First-principles data

Tb16IrP15 (No. 229) by r2SCAN meta-GGA -> unit cell volume 1482 Å³, number of atoms in the cell 64
K3Pu3SbS8 (R-3m) by r2SCAN+rVV10 -> unit cell volume (hexagonal axes, 45 atoms) 1251 Å³, volume per atom 27.81 Å³
Sc2CuAl (Fm-3m) by r2SCAN meta-GGA -> unit-cell volume (16 atoms) 295.4 Å³
YAgS2 (No. 10) by MACE-MPA-0 (machine-learned potential) -> unit cell volume (8 atoms) 191.4 Å³